Simulation summary

According to r²SCAN+rVV10 with HSE06 band edges, AlInN2 (110) [wurtzite (10-10)] with a hexagonal GaN (10-10) overlayer, lattice match 2 has a ΔEv (GaN relative to AlInN2) of 0.0488 eV and a ΔEc (GaN relative to AlInN2) of 0.733 eV. At the r²SCAN+rVV10 with HSE06 band edges level, PbTe (100) with a rhombohedral MoS2 (0001) overlayer shows a ΔEv (MoS2 relative to PbTe) of -0.813 eV. At the r²SCAN+rVV10 with HSE06 band edges level, AlP (110) with a PbO (100) overlayer shows a ΔEv (PbO relative to AlP) of 0.531 eV and a ΔEc (PbO relative to AlP) of 1.17 eV. According to r²SCAN+rVV10 with HSE06 band edges, InSb (110) with a HfSiO4 (101) overlayer has a ΔEv (HfSiO4 relative to InSb) of -3.37 eV and a ΔEc (HfSiO4 relative to InSb) of 3.84 eV. According to r²SCAN+rVV10 with dielectric-dependent hybrid r²SCAN band edges, AlSb (111)A with an InP (111)B overlayer, lattice match 4 (remark: not checked against measurements) has a ΔEv (InP relative to AlSb) of -0.65 eV and a ΔEc (InP relative to AlSb) of -0.79 eV. At the r²SCAN+rVV10 with HSE06 band edges level, cubic ZnS (110) with a MgS (100) overlayer shows a ΔEv (MgS relative to ZnS) of -0.339 eV and a ΔEc (MgS relative to ZnS) of 0.0915 eV. According to r²SCAN+rVV10 with dielectric-dependent hybrid r²SCAN band edges, F-43m GaAs(111)B on F-43m CdS(111)A, fit 3 (remark: not checked against measurements) has a ΔEv (GaAs relative to CdS) of 1.91 eV and a ΔEc (GaAs relative to CdS) of 0.65 eV. At the r²SCAN+rVV10 with HSE06 band edges level, tetragonal BaTiO3 (100) with a ZnSe2 (100) overlayer shows a ΔEv (ZnSe2 relative to BaTiO3) of 1.87 eV and a ΔEc (ZnSe2 relative to BaTiO3) of 0.239 eV. At the r²SCAN+rVV10 level, cubic CdSe (110) with an InP (110) overlayer, lattice match 2 (remark: this method missed its lab check) shows a ΔEv (InP relative to CdSe) of 0.39 eV and a ΔEc (InP relative to CdSe) of 0.53 eV. At the r²SCAN+rVV10 with HSE06 band edges level, LaAsTe (101) with an InP (100) overlayer shows a ΔEv (InP relative to LaAsTe) of -0.469 eV and a ΔEc (InP relative to LaAsTe) of 0.458 eV. At the r²SCAN+rVV10 with HSE06 band edges level, CuGaS2 (110) with a CuAlS2 (110) overlayer shows a ΔEv (CuAlS2 relative to CuGaS2) of -0.300 eV and a ΔEc (CuAlS2 relative to CuGaS2) of 0.652 eV. According to r²SCAN+rVV10 with HSE06 band edges, P63mc MgTe(10-10) on F-43m BP(110) has a ΔEv (MgTe relative to BP) of -0.22 eV and a ΔEc (MgTe relative to BP) of 0.94 eV. According to r²SCAN+rVV10 with HSE06 band edges, Sr2Si (100) with a GaS (0001) overlayer has a ΔEv (GaS relative to Sr2Si) of -1.85 eV and a ΔEc (GaS relative to Sr2Si) of -0.36 eV. At the r²SCAN+rVV10 with HSE06 band edges level, cubic GeTe (110) with a ZnAl2S4 (110) overlayer shows a ΔEv (ZnAl2S4 relative to GeTe) of -2.68 eV and a ΔEc (ZnAl2S4 relative to GeTe) of 0.46 eV. According to r²SCAN+rVV10 with HSE06 band edges, trigonal Si3N4 (10-10) with a CaF2 (110) overlayer has a ΔEv (CaF2 relative to Si3N4) of -3.47 eV and a ΔEc (CaF2 relative to Si3N4) of -0.118 eV. According to r²SCAN+rVV10 with HSE06 band edges, Pnma BeAl2O4(101) on P63mc GaN(11-20) has a ΔEv (BeAl2O4 relative to GaN) of -2.18 eV and a ΔEc (BeAl2O4 relative to GaN) of 3.03 eV.